[r2SCAN] Y₁₂Fe₆Zn [Im3̄]: energy above hull = 111 meV/atom, cohesive energy = 4.09 eV/atom, states at Fermi level = 0.82 per eV per atom, unenhanced Sommerfeld coefficient = 36.7 mJ/(mol K²), density = 5.20 g/cm³
[r2SCAN] NpPd₂Ge₂ [I4/mmm]: energy above hull = 0.0 meV/atom, cohesive energy = 4.78 eV/atom, states at Fermi level = 0.52 per eV per atom, unenhanced Sommerfeld coefficient = 6.15 mJ/(mol K²), density = 10.55 g/cm³, formation energy with spin-orbit coupling = -0.679 eV/atom
[r2SCAN] AlCr₅S₈ [F4̄3m]: isochoric heat capacity (50 K) = 41 J/(mol K), isochoric heat capacity (100 K) = 140 J/(mol K), isochoric heat capacity (200 K) = 263 J/(mol K), isochoric heat capacity (298 K) = 305 J/(mol K), isochoric heat capacity (600 K) = 337 J/(mol K), isochoric heat capacity (1000 K) = 344 J/(mol K)
[r2SCAN] Dy₂CoGe₂ [C2/m]: energy above hull = 10 meV/atom, states at Fermi level = 0.47 per eV per atom, unenhanced Sommerfeld coefficient = 5.50 mJ/(mol K²), density = 8.96 g/cm³, net moment without 4f moments = 0.00 μB per formula unit